- orthorhombic Au1 Cs1 O2 (Cmcm, no. 63): a learned potential, harmonic, at constant volume, on a structure that the potential relaxed and DFT didn't harmonic vibrational heat capacity at T = 298 K using a machine-learning force field (MLFF) 82.0 J/(mol K)
- Na2ZnTiSe4 (I-42m), element: Na: a learned potential, harmonic, at constant volume, on a structure that the potential relaxed and DFT didn't harmonic vibrational heat capacity at T = 298 K using a machine-learning force field (MLFF) 189.6 J/(mol K)